Simulation summary

BaSrTi<sub>2</sub>O<sub>6</sub> in R3m by r2SCAN → mass density 5.54 g/cm^3, signed distance to the hull of all other phases (positive above) 9 meV atom⁻¹, cohesive energy 6.43 eV/atom
Y<sub>2</sub>Fe<sub>3</sub>Si<sub>4</sub> in Cmcm by r2SCAN → mass density 5.26 g/cm^3, cohesive energy 5.05 eV/atom, density of states at the Fermi level 0.468 per eV per atom
C<sub>6</sub>H<sub>8</sub>N<sub>2</sub>Te<sub>2</sub> in P2<sub>1</sub>/c, at 4.5 GPa by r²SCAN+D3(BJ) → mass density 3.321 g/cm^3, mean nearest-neighbor separation 1.320 Å, d<sub>avg</sub> (Te site to first-shell neighbours) 2.729 Å
ScHfO<sub>2</sub> in P-3m1 by r2SCAN → mass density 8.32 g/cm^3, signed distance to the hull of all other phases (positive above) 142 meV atom⁻¹, cohesive energy 7.01 eV/atom, density of states at the Fermi level 0.14 per eV per atom
amorphous Lu<sub>14.9</sub>Hf<sub>13.8</sub>Al<sub>8.6</sub>O<sub>62.8</sub> by r²SCAN+rVV10 (remark: a learned potential made the glass) → ρ 8.247 g/cm^3, Young's modulus 132.364 GPa, mean number of nearest neighbours around a cation 5.838, mean bond length 2.110 Å, ΔE<sub>f</sub> -3.641 eV/atom
MgPd<sub>8</sub>Pt<sub>71</sub> in P4/m by r2SCAN → mass density 20.07 g/cm^3, signed distance to the hull of all other phases (positive above) 1 meV atom⁻¹, cohesive energy 5.52 eV/atom, density of states at the Fermi level 1.66 per eV per atom
HfNbSn in I4/mmm by r2SCAN → mass density 10.34 g/cm^3, signed distance to the hull of all other phases (positive above) -2 meV atom⁻¹, cohesive energy 5.70 eV/atom, density of states at the Fermi level 0.42 per eV per atom
ZnAl<sub>3</sub>GeN<sub>5</sub> in Cm by r2SCAN → mass density 4.44 g/cm^3, cohesive energy 5.07 eV/atom